First-principles data

monoclinic Al₃As₂InP₂ in #6 by SevenNet-0 (machine-learned potential) → volume of the unit cell 187.0 Å³, number of formula units Z 1
hexagonal BaOTeZn in #186 by SCAN → cell volume V (8 atoms) 205.6 Å³
hexagonal CaNa₅SbSn in #187 by r2SCAN+rVV10 → conventional cell volume (8 atoms) 241.8 Å³, volume per atom 30.23 Å³
cubic PtTiZn₂ in #225 by r2SCAN+rVV10 → conventional cell volume (Z = 4) 226.1 Å³
fcc Au by GGA-PBEsol → volume of the conventional unit cell 69.09 Å³, number of atoms in the cell 4
tetragonal Hg₂SeSn₂Te₃ in #123 by MACE-MPA-0 (machine-learned potential) → volume of the unit cell 238.6 Å³, number of atoms in the cell 8, volume per atom 29.82 Å³
monoclinic BY₅ in #12 by GGA-PBEsol → unit cell volume (12 atoms) 327.7 Å³, volume per atom 27.31 Å³
strontianite (SrCO3) in Pnma by r²SCAN → conventional cell volume (20 atoms) 258.2 Å³
LuTaFe4 in F-43m by r²SCAN → unit cell volume 347.0 Å³, number of formula units Z 4
monoclinic Ge₃I₈Li₂ in #12 by r2SCAN+rVV10 → cell volume 861.9 Å³, number of formula units Z 2, volume per atom 33.15 Å³
zinc-blende SiSn by GGA-PBE → unit-cell volume 223.6 Å³, number of formula units Z 4, volume per atom 27.95 Å³
orthorhombic Ag₂CdCu₃ in #65 by MACE-MPA-0 (machine-learned potential) (remark: doubtful: it relaxed to a cell whose proportions differ from the given one's by over 8%) → unit-cell volume 372.1 Å³, number of formula units Z 4
tetragonal Cd₄SSe₂Te in #121 by r2SCAN+rVV10 → unit cell volume 462.7 Å³, number of formula units Z 2, volume per atom 28.92 Å³
tetragonal Cu₂GaMn₃O₈ in #96 by r2SCAN+rVV10 → unit-cell volume 566.7 Å³, number of formula units Z 4, volume per atom 10.12 Å³
CdHg4SSe4 in Imm2 by SevenNet-l3i5 (machine-learned potential) → volume of the conventional unit cell 598.2 Å³, number of formula units Z 2, volume per atom 29.91 Å³
trigonal BiO₈SiSrV in #143 by mBEEF → unit cell volume 165.9 Å³, number of formula units Z 1, volume per atom 13.83 Å³